{"compound": "Al5P3O3", "space_group": "No. 25", "method": "PBEsol", "harmonic mean of the directional hole effective masses [m_e]": 0.394, "arithmetic mean of the Voigt and Reuss shear moduli [GPa]": 35.41, "VRH-averaged elastic modulus E [GPa]": 92.89, "Poisson's ratio (Voigt–Reuss–Hill average)": 0.311, "longitudinal sound speed in the polycrystalline material [km s⁻¹]": 7.445}
{"compound": "ScGe3N5", "space_group": "No. 11", "system": "no spin", "method": "r²SCAN", "theoretical density [g/cm³]": 4.95, "cohesive energy E_c [eV atom⁻¹]": 4.95}
{"compound": "Ca2Sn2Bi", "space_group": "No. 127", "method": "r2SCAN+rVV10", "principal component of the electric field gradient at the bismuth site [×10²¹ V/m²]": -79.7, "EFG asymmetry parameter η at the Bi site": 0.00, "absolute value of eQV_zz/h at the bismuth nucleus [MHz]": 813, "highest pure quadrupole resonance frequency of bismuth [MHz]": 136}
{"compound": "LiLa2PtO6", "space_group": "P21/c", "method": "r²SCAN", "theoretical width of the forbidden gap in the insulating spin sub-band [eV]": 3.15}
{"compound": "RbLaGe2Cl8", "space_group": "No. 2", "method": "r2SCAN+rVV10", "effective mass of electrons [m_e]": 3.00}
{"compound": "MnPtTeO6", "space_group": "No. 163", "method": "r2SCAN+U", "mean Bader effective charge Q_B of Mn [e]": 1.64, "mean Bader effective charge Q_B of Pt [e]": 1.65, "mean Bader effective charge Q_B of Te [e]": 3.34, "mean Bader effective charge Q_B of O [e]": -1.10}
{"compound": "C5H7Br2ClN2O", "space_group": "P21/c", "method": "r2SCAN+rVV10", "energy above the convex hull [meV/atom]": 204, "cohesive energy E_c [eV atom⁻¹]": 4.28, "theoretical density [g/cm³]": 2.26}
{"compound": "PrMg2 (111) [Fd-3m]/HfO2 (111) [Fm-3m] interface", "method": "r2SCAN+rVV10", "shortest nearest-neighbor distance across the interface [angstrom]": 2.16, "interfacial dipole energy [eV]": -0.17}
{"compound": "C12H11Cl3N3Ru", "space_group": "P-1", "method": "HSE06", "magnitude of the largest Ru magnetic moment within atomic spheres [μ_B]": 0.62}
{"compound": "MnAu5", "space_group": "No. 65", "method": "HSE06", "magnetic moment [μB per atom]": 0.79}
{"compound": "Rb2VS3", "space_group": "Cmcm", "method": "HSE06", "theoretical smallest direct gap [eV]": 1.96}
{"compound": "MgO", "space_group": "Fm-3m", "system": "Al on Mg's site next to B on Mg's site", "method": "HSE06", "remark": "Al_Mg–B_Mg(-3) can rearrange into a lower defect; Al_Mg–B_Mg(-3) has rearranged away from the named sites; the host may rearrange around Al_Mg–B_Mg(-3); some electrons of Al_Mg–B_Mg(-3) may be the host's own; Al_Mg–B_Mg can rearrange into a lower defect; some electrons of B_Mg(-2) may be the host's own", "binding energy of the complex (positive = bound) for (Al_Mg–B_Mg)⁻³ from Al_Mg⁺¹ + B_Mg⁻² + 2 e⁻ [eV]": 1.91}
{"compound": "MnVFe10", "space_group": "No. 12", "method": "MS-PBEl", "remark": "doubtful: it includes the strain energy of another functional's geometry", "ΔE_f [eV atom⁻¹]": -0.03}
{"compound": "Sr3Ag2Zn2Sb4", "space_group": "No. 164", "method": "PBEsol", "ΔE_f [eV atom⁻¹]": -0.62}
{"compound": "Ta5Se8", "space_group": "No. 12", "method": "HSE06", "theoretical E_gap [eV]": 0.00}
{"compound": "Ba2CuO2Cl2", "space_group": "I4/mmm", "method": "r2SCAN+rVV10", "mean atomic volume [Å³ per atom]": 19.6}